Computed values

## SnGeO4 [Cmmm], interstitial Br
the study of a defect (r²SCAN, against HSE06's band edges) results
defect formation energy at mid-gap under the most favorable growth conditions: 8.16 eV
formation energy of the interstitial with the Fermi level at midgap, referenced to the pure element: 7.08 eV

## HfO2 [Pca21], (110) surface, ending in 2 O over O, from the bulk band edges
r²SCAN results
surface ionization potential (IP): 6.33 eV

## amorphous Bi34Ti7Te59 oxide
r²SCAN+rVV10 results
remark: a learned potential made the glass; this method failed its lab check; its conductivities tend to be low
Allen–Feldman (AF) thermal conductivity at room temperature: 0.489 W/m·K
thermal diffusivity at room temperature: 0.239 mm²/s

## Mg3HgTe4 [P-43m]
HSEsol results
clamped-ion dielectric permittivity ε(∞): 6.15
lowest optical phonon frequency at Γ: 35 cm⁻¹
highest zone-centre vibrational frequency including the LO shift: 286 cm⁻¹